First-principles data

compound & space group & case & functional & result \\
\hline
wurtzite BP & P63mc & P on B's site & r²SCAN with HSE06 band edges & zero phonon line (electron capture at charge +2) 0.90 eV; relaxation energy (electron capture at charge +2) 0.16 eV; mean phonon energy (electron capture at charge +2) 49 meV; lower bound on the Huang Rhys factor (electron capture at charge +2) 3.2; classical barrier to nonradiative capture (electron capture at charge +2) 0.90 eV; emission peak if radiative (electron capture at charge +2) 0.75 eV \\
HfO2 & Pca21 & interstitial Si & r²SCAN with HSE06 band edges & zero phonon line (hole capture at charge 0) 4.08 eV; mean phonon energy (hole capture at charge 0) 52 meV; emission peak if radiative (hole capture at charge 0) 2.75 eV; emission width at 300 K (hole capture at charge 0) 0.71 eV \\
Rh₂O₃(II) & - & Rhᵢ center & r²SCAN with HSE06 band edges & zero phonon line (hole capture at charge 0) 1.82 eV; relaxation energy (hole capture at charge 0) 0.07 eV; emission peak if radiative (hole capture at charge 0) 1.75 eV; emission width at 300 K (hole capture at charge 0) 0.14 eV \\
β-Si₃N₄ & P6₃/m, no. 176 & Ir_Si center & r²SCAN with HSE06 band edges & zero phonon line (hole capture at charge -1) 2.91 eV; relaxation energy (hole capture at charge -1) 0.70 eV; mean phonon energy (hole capture at charge -1) 97 meV; lower bound on the Huang Rhys factor (hole capture at charge -1) 7.2; classical barrier to nonradiative capture (hole capture at charge -1) 1.76 eV; emission peak if radiative (hole capture at charge -1) 2.21 eV \\